Simulation summary

When Al6MoO12 in R-3 is calculated with HSE06 hybrid DFT, the calculated band gap is 3.93 eV.